Calculated properties

cotunnite (PbCl2)
functional: vdW-DF2
volume of the conventional unit cell: 348.0 Å³
number of atoms in the cell: 12
volume per atom: 29.00 Å³

TiMo2Si6 (space group C222)
functional: PET-MAD-S 1.6 (machine-learned potential)
cell volume V (18 atoms): 240.9 Å³

Bi6Zn2Ru8O27 (space group C2)
functional: r2SCAN
unit cell volume (Z = 2): 1072 Å³

SiBiSe3 (space group P-31m)
functional: PET-OMat-S+D3(BJ) (machine-learned potential)
volume of the unit cell: 267.5 Å³
number of atoms in the cell: 10

Nb-Rh-Al compound NbRhAl2 (space group P4/mmm, No. 123)
functional: LDA
unit cell volume (4 atoms): 57.78 Å³
volume per atom: 14.44 Å³

Rb2SrCd2O4 (rubidium strontium cadmium oxide) (space group C2/m, No. 12)
functional: r2SCAN
conventional cell volume: 358.7 Å³
number of atoms in the cell: 18

ScSnSe2I (space group I-4m2, No. 119)
functional: revPBE
unit-cell volume: 353.1 Å³
number of formula units Z: 2
volume per atom: 35.31 Å³

alpha-SnSe (space group Pnma, No. 62)
functional: r²SCAN+rVV10
unit cell volume (Z = 4): 217.4 Å³
volume per atom: 27.18 Å³

MgZn4Se2Te3 (space group I-4m2, No. 119)
functional: r2SCAN
conventional cell volume: 538.3 Å³
number of formula units Z: 2

Ti5NbC5 (titanium niobium carbide) (space group C2/m, No. 12)
functional: r2SCAN
volume of the conventional unit cell (Z = 2): 247.9 Å³

H2Si2O3 (space group P321, No. 150)
functional: r2SCAN
unit-cell volume (Z = 1): 107.0 Å³

Ti2Si (titanium silicide) (space group I4/mcm, No. 140)
functional: LDA
cell volume: 177.1 Å³
number of atoms in the cell: 12
volume per atom: 14.76 Å³

Mn2Ru3Zn (space group P-3m1)
functional: PBEsol
unit cell volume (Z = 2): 153.5 Å³
volume per atom: 12.79 Å³

Sr4PbTe5 (strontium lead telluride) (space group I4/m, No. 87)
functional: MACE-MPA-0 (machine-learned potential)
unit cell volume (20 atoms): 747.6 Å³

Ni3AgCoCuSn2 (space group Pm, No. 6)
functional: PET-OMat-S (machine-learned potential)
unit cell volume: 112.9 Å³
number of atoms in the cell: 8
volume per atom: 14.11 Å³

Ge2Si5C5 (space group P3m1, No. 156)
functional: r²SCAN+rVV10
unit cell volume (Z = 1): 149.7 Å³

tetragonal TlSe (space group I4/mcm, No. 140)
functional: PET-OMAD-S (machine-learned potential)
unit-cell volume: 440.0 Å³
number of formula units Z: 8
volume per atom: 27.50 Å³

KNaCu2Se2 (space group P-3m1)
functional: PBEsol
unit-cell volume: 129.4 Å³
number of formula units Z: 1

Ta-Fe-Ir compound Ta6FeIr (space group Pm-3, No. 200)
functional: r²SCAN+rVV10
unit-cell volume: 131.3 Å³
number of atoms in the cell: 8

Y2Fe17C3 (yttrium iron carbide) (space group R-3m, No. 166)
functional: PBEsol
volume of the conventional unit cell (hexagonal axes, Z = 3): 762.2 Å³
volume per atom: 11.55 Å³

galena (PbS)
functional: PBEsol
cell volume: 205.7 Å³
number of formula units Z: 4

Sc5Pd (space group C2/m)
functional: PBEsol
volume of the conventional unit cell (12 atoms): 258.0 Å³

V2O3(SO4)2 (space group C2/c, No. 15)
functional: r2SCAN
unit cell volume (Z = 4): 748.2 Å³

YBrClI (space group P-1, No. 2)
functional: MACE-MPA-0+D3(BJ) (machine-learned potential)
unit cell volume: 489.2 Å³
number of atoms in the cell: 16
volume per atom: 30.57 Å³